Calculated properties

Q: What does DFT (r2SCAN) give for Ag3Zn2 in C2/c?
A: The Ag 4d projected DOS at the Fermi level (states/eV per Ag atom) is 0.037 and the Zn 3d projected DOS at the Fermi level (states/eV per Zn atom) is 0.005.